We ran r2SCAN meta-GGA on BaZnIn<sub>3</sub> in I-4m2 and found that its CIE L* is 81, its color coordinate a* is 0.00, its CIELAB b* is -2 and its chroma (C*<sub>ab</sub>) is 2.
When Cd<sub>2</sub>InBiO<sub>6</sub> in R3 is calculated with HSE06 hybrid DFT, the calculated E<sub>g</sub> is 1.44 eV.
We ran r2SCAN meta-GGA on Fe<sub>5</sub>Ni in P4/mmm (+3% uniaxial strain along [001], other dimensions held) (remark: not the ground state) and found that its net magnetization is 2.43 Bohr magnetons per atom.
We ran r2SCAN meta-GGA on La<sub>8</sub>NiGa<sub>2</sub> in C2/m and found that its elastic tensor component C<sub>44</sub> is 24.7 GPa, its elastic tensor component C<sub>55</sub> is 10.5 GPa, its elastic tensor component C<sub>66</sub> is 21.7 GPa, its elastic tensor component C<sub>15</sub> is 0.2 GPa, its elastic tensor component C<sub>25</sub> is 0.8 GPa and its elastic tensor component C<sub>35</sub> is -6.9 GPa.
We ran HSE12s on a manganese atom occupying a cobalt lattice site (site 2 of 2) in Co<sub>2</sub>NiCuAl<sub>4</sub> in Pmm2 (1 in 8) and found that its DOS within ~0.4 eV of E<sub>F</sub> is 0.242 states/eV per atom.
When CsGdW<sub>2</sub>O<sub>8</sub> in P-3m1 is calculated with r2SCAN meta-GGA, the valence-band hole effective mass within the ab plane is 8.9 m₀ and the hole effective mass along the c axis is 5.3 m₀.
When LaBiO<sub>2</sub>Se in P2<sub>1</sub>/m is calculated with r2SCAN meta-GGA, the m<sub>e</sub>* along b is 0.51 m₀, the m<sub>e</sub>* at 4° from the (100) plane normal is 1.2 m₀ and the electron effective mass along a direction 4° from [001] is 2.1 m₀.
When orthorhombic-I hafnia is calculated with r2SCAN meta-GGA, the mean atoms-in-molecules (AIM) charge on Hf is 2.74 e and the mean atoms-in-molecules (AIM) charge on O is -1.37 e.
We ran HISS on Mo<sub>4</sub>Cu<sub>3</sub> in Fmmm (remark: doubtful: it relaxed to a cell whose proportions differ from the given one's by over 8%) and found that its DOS within ~0.2 eV of E<sub>F</sub> is 0.554 states/eV per atom.
We ran r2SCAN meta-GGA on Li<sub>2</sub>Co<sub>2</sub>Pt<sub>5</sub>Ga<sub>3</sub> in P4/nmm and found that its mean atomic volume is 13.3 A^3/atom.
When Na<sub>2</sub>In<sub>2</sub>Se<sub>3</sub>S in C2 is calculated with r²SCAN+rVV10 shifted to the HSE06 gap, the calculated absorption onset relative to the band gap is 0.10 eV, the E<sub>onset</sub> (direct absorption, α = 10/μm) is 3.53 eV, the direct optical absorption coefficient α at λ = 589 nm is 0.00 per μm and the ideal solar cell efficiency for a 0.5 μm thick absorber with direct absorption only is 10.1 %.
We ran GW (G₀W₀@r²SCAN) on cesium hydroxide in Pnma and found that its calculated min. direct gap is 6.66 eV, its QP weight at the VBM is 0.77, its Z<sub>CBM</sub> is 0.87, its calculated SOC-corrected band gap is 6.66 eV and its calculated minimum vertical band gap in the presence of SOC is 6.66 eV.
When Ca<sub>4</sub>Mg<sub>3</sub>Al in P4/mmm is calculated with r2SCAN meta-GGA, the shear modulus μ is 18.4 GPa, the elastic modulus is 45.6 GPa, the Poisson's coefficient ν is 0.24, the theoretical density is 1.82 g/cc, the inverse volume compressibility is 29.3 GPa and the A<sub>U</sub> is 3.0.
When BaCaGe in Pnma is calculated with GW (G₀W₀@r²SCAN), the calculated min. direct gap is 0.76 eV, the QP weight at the VBM is 0.72, the Z<sub>CBM</sub> is 0.73, the calculated SOC-corrected band gap is 0.75 eV and the calculated minimum vertical band gap in the presence of SOC is 0.75 eV.
Experiment gives ScCo2Ga (Fm-3m) a saturation moment per atom of 0.125 μB (at 4.2 or 5 K). When ScCo2Ga in P4/mmm is calculated with r2SCAN meta-GGA, the net magnetization is 0.00 Bohr magnetons per atom.
When SrLaAsSe in R3m (at 300 K) is calculated with r²SCAN+rVV10, the frequency at 50% cumulative lattice thermal conductivity for 100 nm grains is 77 cm^-1 and the frequency at 90% cumulative lattice thermal conductivity for 100 nm grains is 119 cm^-1.